Computed values

Q: What does r²SCAN+U shifted to the HSE06 gap give for tetragonal Sr2AlWO6 (#139)?
A: The calculated onset energy in excess of the band gap Eg is 1.64 eV, the threshold energy for direct absorption of 10 per micrometer is 2.90 eV, the coefficient of direct absorption for 589 nm light is 0.076 per μm and the ideal solar cell efficiency η (thickness L = 0.5 μm, direct absorption) is 4.2 %.

Q: What does r2SCAN give for monoclinic La5O4(TeO3)2I3 (#12)?
A: The tellurium 5p occupation number per atom is 2.0, the DOS-weighted average of E − E_VBM over occupied Te 5p states is -4.88 eV, the iodine 5p occupation number per atom is 5.4, the DOS-weighted average of E − E_VBM over occupied I 5p states is -1.15 eV, the oxygen 2p occupation number per atom is 4.8 and the DOS-weighted average of E − E_VBM over occupied O 2p states is -2.66 eV.

Q: What does r2SCAN give for rhombohedral TlCoF6 (#148)?
A: The largest local magnetic moment (spin contribution) is 3.192 μB.

Q: What does r²SCAN+rVV10 with HSE06 band edges give for a C(As) center in CuPt-ordered InAs0.5P0.5 (#160)?
A: The (0/1−) charge transition level above the VBM is 0.02 eV and the (0/1−) charge transition level below the CBM is 0.81 eV.